Within r²SCAN+rVV10, K2LiCdCl5 [Cmc21] is found to have a constant-volume heat capacity at 50 K of 81.0 J/(mol K), a constant-volume heat capacity at 100 K of 153.0 J/(mol K), a constant-volume heat capacity at 200 K of 198.9 J/(mol K), a constant-volume heat capacity at 298 K of 211.5 J/(mol K), a constant-volume heat capacity at 600 K of 221.4 J/(mol K) and a constant-volume heat capacity at 1000 K of 223.2 J/(mol K).